Simulation summary

- ordered W0.5Mo0.5GeSi (P4mm): DFT (PBE) cell volume 87.07 Å³, number of atoms in the cell 6
- SrAu2GeO4 (I222): DFT (PBEsol) volume of the unit cell 255.9 Å³, number of atoms in the cell 16
- Ti3VWC5 (R3m): DFT (PBE) unit cell volume (hexagonal axes) 299.5 Å³, number of atoms in the cell 30, volume per atom 9.984 Å³
- zinc-blende InSb (F-43m): r2SCAN meta-GGA unit cell volume 282.1 Å³, number of formula units Z 4
- NbS2Cl2 (C2/m): r²SCAN+D3(BJ) cell volume V (20 atoms) 429.3 Å³
- ordered Mg0.2Cd0.8S0.6Te0.4 (R3m): HSEsol unit cell volume (hexagonal axes, 30 atoms) 835.7 Å³
- Mg10Cr3S13 (R3): r2SCAN meta-GGA unit cell volume (hexagonal axes) 1346 Å³, number of atoms in the cell 78
- EuCuSi (Pnma): r2SCAN meta-GGA cell volume V 229.3 Å³, number of atoms in the cell 12
- SrGeCl (R-3m): DFT (PBEsol) cell volume V (hexagonal axes, Z = 6) 500.7 Å³
- MgSn2 (R32): PET-OMAD-S (machine-learned potential) unit cell volume (hexagonal axes, Z = 6) 441.5 Å³, volume per atom 24.53 Å³
- Y3MnAl3Si2 (P-62m): DFT-LDA (remark: not the ground state) unit cell volume (9 atoms) 163.6 Å³, volume per atom 18.18 Å³
- SnCu (Cmcm): PET-OMat-S (machine-learned potential) unit cell volume 151.2 Å³, number of atoms in the cell 8, volume per atom 18.90 Å³
- BaS·2H2O (P4mm): r²SCAN+rVV10 unit cell volume (Z = 1) 99.04 Å³, volume per atom 12.38 Å³
- InGa2P2As (P1): DFT (PBEsol) unit-cell volume (Z = 2) 270.9 Å³
- YCr2Ga (Fm-3m): r²SCAN+rVV10 unit cell volume (Z = 4) 288.3 Å³, volume per atom 18.02 Å³
- Cu2InAlS4 (I-4): PBE+D3 cell volume V 315.8 Å³, number of formula units Z 2
- Cu2CdGeSe2S2 (Fmm2): DFT-LDA cell volume 654.6 Å³, number of atoms in the cell 32
- Sn6Ge3PbSi2 (C2): PET-OMat-S (machine-learned potential) unit cell volume 739.5 Å³, number of atoms in the cell 24
- Pd5Zn (Cmmm): PET-OMat-S (machine-learned potential) volume of the conventional unit cell (12 atoms) 180.8 Å³
- Y3MgCu3 (Cmcm): r2SCAN meta-GGA unit-cell volume 602.8 Å³, number of formula units Z 4, volume per atom 21.53 Å³
- W3TiC4 (Pmm2): DFT (PBEsol) conventional cell volume (Z = 1) 82.47 Å³
- Pb2ZrSnO6 (I4mm): MACE-MPA-0 (machine-learned potential) unit-cell volume (Z = 2) 293.9 Å³
- CaHgBr2 (R-3m): HSE06 hybrid DFT unit-cell volume (hexagonal axes, Z = 3) 561.8 Å³
- Rb2BaCdBi2 (Pmc21): r²SCAN+rVV10 unit cell volume (12 atoms) 465.6 Å³
- InTe2 (Cmcm): r2SCAN meta-GGA unit cell volume (Z = 4) 379.2 Å³
- CdS2O7 (P1): r²SCANh conventional cell volume (Z = 1) 141.0 Å³
- GaSF (Pnnm): r²SCAN+D3(BJ) unit cell volume (Z = 4) 207.9 Å³
- TaMn2 Laves phase: r²SCAN+D4 unit cell volume (12 atoms) 169.4 Å³
- W5HfCN5 (P3m1): PET-OMAD-S (machine-learned potential) cell volume V 126.1 Å³, number of formula units Z 1, volume per atom 10.51 Å³
- B11 TiAu: r2SCAN meta-GGA volume of the unit cell (4 atoms) 67.46 Å³, volume per atom 16.86 Å³
- GaAlAsSb (P3m1): MACE-MPA-0 (machine-learned potential) conventional cell volume 105.6 Å³, number of formula units Z 1, volume per atom 26.41 Å³
- HfZrGeSnO8 (I-4): DFT (PBE) volume of the conventional unit cell (24 atoms) 268.6 Å³